Q: What does r²SCAN+rVV10 give for 119Sn Mössbauer spectroscopy of orthorhombic SnAg$_2$Se$_3$ [Fdd2]?
A: The chemical isomer shift of tin relative to SnO$_2$ or CaSnO$_3$ is 1.71 mm/s, the quadrupole splitting (QS) at the Sn site is 0.75 mm/s, the Sn-site V$_{zz}$ is -8.71 ×10²¹ V/m² and the tin electric field gradient (EFG) asymmetry parameter is 0.44.

Task: estimate the DFT-r2SCAN result for 119Sn Mössbauer spectroscopy of tetragonal Sn$_4$FeMg [I4/mcm].
Answer: chemical isomer shift of tin relative to SnO$_2$ or CaSnO$_3$ 2.34 mm/s, quadrupole splitting (QS) at the Sn site 0.92 mm/s, Sn-site V$_{zz}$ -10.8 ×10²¹ V/m² and tin electric field gradient (EFG) asymmetry parameter 0.43

Task: estimate the DFT-r2SCAN result for the 119Sn Mössbauer spectrum of ScMg2Sn [P4/mmm].
Answer: chemical isomer shift of tin relative to SnO$_2$ or CaSnO$_3$ 1.76 mm/s, quadrupole splitting (QS) at the Sn site -1.07 mm/s, Sn-site V$_{zz}$ 12.9 ×10²¹ V/m² and tin electric field gradient (EFG) asymmetry parameter 0.00

Q: What does DFT-r2SCAN give for 119Sn Mössbauer spectroscopy of tetragonal SnZn$_2$Rh$_4$Mn [P4/mmm]?
A: The chemical isomer shift of tin relative to SnO$_2$ or CaSnO$_3$ is 1.29 mm/s, the quadrupole splitting (QS) at the Sn site is -0.09 mm/s, the Sn-site V$_{zz}$ is 0.98 ×10²¹ V/m² and the tin electric field gradient (EFG) asymmetry parameter is 0.66.